Computed values

r2SCAN+U predicts that Li3Ni8Si4O20 [P-1] (remark: the magnetic order is undecided) has a net magnetic moment of 11.00 μB per formula unit.
r2SCAN gives SrInNiO4 [Pnma] a magnetic moment per formula unit of 0.00 μB.
r2SCAN-L predicts that MgCrO3 [R-3] (remark: another spin order may be lower) has a magnetic moment of 2.0 μB/formula unit.
PBE predicts that TmBi2O4I [P4/mmm] (remark: 4f moments left out) has a total magnetization of 0.00 μB per formula unit.
LDA gives Cu2Ge3O8 [C2/m] (remark: not the ground state) a magnetic moment of 2.00 μB/formula unit.
r2SCAN+rVV10 gives Hg7In32TcSe24 [P1] a net moment of 0.00 μB/formula unit.
r2SCAN gives antiperovskite Y3TlC a total magnetization of 0.00 μB per formula unit.
r2SCAN gives zinc molybdate [I-4] a net magnetic moment of 0.00 μB/formula unit.
r2SCAN+rVV10 predicts that Na4Te3 [R-3m] has a magnetic moment of 0.00 μB/formula unit.
PBEsol predicts that CaMnTeSO8 [P3m1] (remark: another spin order may be lower) has a magnetic moment of 5.00 μB/formula unit.
r2SCAN+rVV10 predicts that Ca2Si5N8 [Cc] has a total spin moment of 0.00 μB per formula unit.
r2SCAN predicts that ReCoB [Pnma] has a total magnetic moment of 0.00 μB per formula unit.